DFT results

crystal; space group; functional; volume [Å³ per atom]
Fe2Mo4C; Fd-3m; r2SCAN meta-GGA; 13.0
PbZrBa2O6; Fm-3m; r2SCAN meta-GGA; 15.3